Calculated properties

Cu₈SiGe (P4/m) by PET-OMAD-S (machine-learned potential) -> unit-cell volume 117.5 Å³, number of formula units Z 1
SnPbSi₂O₈ (P2/m) by PBEsol -> unit-cell volume (12 atoms) 124.5 Å³
sodium barium germanide NaBaGe₂ (Pnma) by r²SCAN+rVV10 -> unit-cell volume 445.1 Å³, number of formula units Z 4, volume per atom 27.82 Å³
CuGaOS (P21/c) by PBEsol -> unit-cell volume (16 atoms) 266.4 Å³, volume per atom 16.65 Å³
cesium gadolinium mercury selenide CsGdHgSe₃ (Cmcm) by HSE06 -> unit-cell volume 786.0 Å³, number of formula units Z 4, volume per atom 32.75 Å³
cesium copper iron bromide CsCuFe₂Br₈ (C2/m) by r²SCAN+U+rVV10 -> unit-cell volume (24 atoms) 769.9 Å³, volume per atom 32.08 Å³
titanium manganese oxide TiMnO₄ (P2/c) by PBEsol (remark: not the ground state) -> unit-cell volume (12 atoms) 114.7 Å³
FrAu2As (Cmcm) by r²SCAN+rVV10 -> unit-cell volume (16 atoms) 525.9 Å³